First-principles data

Nd2Sb (I4/mmm); r2SCAN+rVV10; absolute local spin moment on Nd with SOC included and 4f moments omitted 0.21 μB; net spin magnetisation M_spin of the non-4f electrons with SOC 0.86 μB per formula unit